Computed values

crystal & space group & system & method & remark & result \\
\hline
sodium indium hydride (Na2InH5) & P4/mmm & - & r2SCAN & - & formation energy 0.04 eV per atom \\
lanthanum oxide (LaO2) & C2/m & - & HSE06 & - & computed smallest direct gap 5.492 eV \\
rubidium lithium zinc oxide (RbLiZn2O3) & P42/mnm & holes in the valence band & r2SCAN+SOC & - & Seebeck coefficient at 900 K (doping 1e+18 per cm³) 834 μV/K; Seebeck coefficient at 900 K (doping 1e+19 per cm³) 636 μV/K; Seebeck coefficient at 900 K (doping 1e+20 per cm³) 438 μV/K; Seebeck coefficient at 900 K (doping 1e+21 per cm³) 243 μV/K \\
Ca10As6O24Se & P-3 & - & r2SCAN & - & rms displacement at 298 K (Se, c) 0.120 Å; rms displacement at 298 K (Se, perpendicular to c) 0.096 Å \\
CsSbF4 (cesium tetrafluoroantimonate) & Pbam & tellurium atom occupying an antimony lattice site, Wyckoff site 4g, x = 0.03, y = 0.37, z = 0 & r2SCAN with HSE06 band edges & further charges may be stable & transition level above valence band (+1/-1) 3.17 eV; transition level below conduction band (+1/-1) 2.67 eV \\
VMn2 intermetallic & Fd-3m & - & r2SCAN & - & computed band gap 0.00 eV \\
Sn7Ge4Si & P3m1 & - & r2SCAN+SOC & - & density of states within about 0.4 eV of the Fermi level 0.094 states/eV per atom \\
scandium silver sulfide (ScAgS2) & C2 & - & mBJ & - & mean electron effective mass 0.80 electron masses \\
Li2ZrTeO6 & R3 & holes & r2SCAN+SOC & - & Seebeck coefficient at 300 K (doping 1e+18 per cm³) 777 μV/K; Seebeck coefficient at 300 K (doping 1e+19 per cm³) 578 μV/K; Seebeck coefficient at 300 K (doping 1e+20 per cm³) 380 μV/K; Seebeck coefficient at 300 K (doping 1e+21 per cm³) 188 μV/K \\
orthorhombic SnAg3 & - & evaluated at temperature T = 300 K & r2SCAN & - & frequency below which heat is carried (50%) 42 cm-1; frequency below which heat is carried (90%) 102 cm-1 \\
Mg6PtAg5 intermetallic & Cmmm & - & r2SCAN & - & mean Bader charge (Mg) 1.57 e; mean Bader charge (Pt) -2.53 e; mean Bader charge (Ag) -1.38 e \\
strontium cobalt nitride (Sr5Co2N4) & P4/ncc & (110) slab, outermost layer a half layer of Sr, subsurface CoN2, from the bulk band edges & r2SCAN & - & surface electron affinity 2.56 eV \\